First-principles data

SevenNet-0 (machine-learned potential) gives rock-salt MgS (-3% [110] uniaxial strain) a strain energy of 5.097 meV/atom and a uniaxial stress σ (positive in tension) of -3.137 GPa.

r2SCAN+rVV10 predicts that NaORb (space group No. 129) has a density of 3.96 g cm⁻³, a formation energy with respect to competing phases of -17 meV/atom and an energy of cohesion of 2.87 eV/atom.

PBEsol gives a (010) film of Ta2O5 (about 13 Å thick, with S for the outermost O) a mean distance to the closest neighbouring atom of 2.026 Å, a distance between the outermost atomic planes of 12.96 Å and a distance from a substituted site to the nearest host atom in the film of 2.232 Å.

HSE06 predicts that BiCaF7 (space group No. 63) has a computed band gap of 4.22 eV.